Computed values

r²SCAN gives ordered In₀.₂₅Ga₀.₇₅N (P3m1, trigonal) a number of 5s electrons per indium atom in filled states of 0.7, an indium 5s band centre (filled states only, valence band top at zero) of -6.32 eV, a number of 5p electrons per indium atom in filled states of 1.0, an indium 5p band centre (filled states only, valence band top at zero) of -3.44 eV, a number of 4s electrons per gallium atom in filled states of 0.8 and a gallium 4s band centre (filled states only, valence band top at zero) of -7.42 eV. r²SCAN predicts that Sc₈CS₄ (R3̄m, rhombohedral) has a number of 3d electrons per scandium atom in filled states of 1.9, a centroid of the occupied Sc 3d PDOS (E_F = 0) of -2.36 eV, a number of 2p electrons per carbon atom in filled states of 3.5, a centroid of the occupied C 2p PDOS (E_F = 0) of -2.77 eV, a number of 3p electrons per sulfur atom in filled states of 4.7 and a centroid of the occupied S 3p PDOS (E_F = 0) of -5.36 eV. r²SCAN predicts that marcasite lithium superoxide has a number of 2p electrons per oxygen atom in filled states of 4.3 and an oxygen 2p band centre (filled states only, valence band top at zero) of -4.78 eV. r²SCAN predicts that MgMnSn (Pnma, orthorhombic) has a number of 3d electrons per manganese atom in filled states of 5.6, a centroid of the occupied Mn 3d PDOS (E_F = 0) of -3.34 eV, a number of 5s electrons per tin atom in filled states of 1.6, a centroid of the occupied Sn 5s PDOS (E_F = 0) of -7.75 eV, a number of 5p electrons per tin atom in filled states of 4.0 and a centroid of the occupied Sn 5p PDOS (E_F = 0) of -2.60 eV. r²SCAN gives ScHf₂Rh₂ (Cmcm, orthorhombic) a number of 3d electrons per scandium atom in filled states of 1.7, a centroid of the occupied Sc 3d PDOS (E_F = 0) of -2.37 eV, a number of 5d electrons per hafnium atom in filled states of 3.0, a centroid of the occupied Hf 5d PDOS (E_F = 0) of -2.63 eV, a number of 4d electrons per rhodium atom in filled states of 8.3 and a centroid of the occupied Rh 4d PDOS (E_F = 0) of -3.27 eV. r²SCAN predicts that Y₃Zn₄Si₄ (Immm, orthorhombic) has a number of 4d electrons per yttrium atom in filled states of 2.4, a centroid of the occupied Y 4d PDOS (E_F = 0) of -2.56 eV, a number of 3d electrons per zinc atom in filled states of 9.9, a centroid of the occupied Zn 3d PDOS (E_F = 0) of -8.14 eV, a number of 3p electrons per silicon atom in filled states of 3.6 and a centroid of the occupied Si 3p PDOS (E_F = 0) of -3.50 eV. r²SCAN predicts that Cu₃OF₅ (P1̄, triclinic) has a number of 3d electrons per copper atom in filled states of 9.0, a centroid of the occupied Cu 3d PDOS (E_F = 0) of -2.75 eV, a number of 2p electrons per oxygen atom in filled states of 5.0, a centroid of the occupied O 2p PDOS (E_F = 0) of -2.86 eV, a number of 2p electrons per fluorine atom in filled states of 5.7 and a centroid of the occupied F 2p PDOS (E_F = 0) of -4.73 eV. r²SCAN gives NiAu3Zn (Cmcm) a number of 3d electrons per nickel atom in filled states of 9.0, a centroid of the occupied Ni 3d PDOS (E_F = 0) of -1.10 eV, a number of 5d electrons per gold atom in filled states of 9.8, a centroid of the occupied Au 5d PDOS (E_F = 0) of -4.78 eV, a number of 3d electrons per zinc atom in filled states of 10 and a centroid of the occupied Zn 3d PDOS (E_F = 0) of -7.75 eV.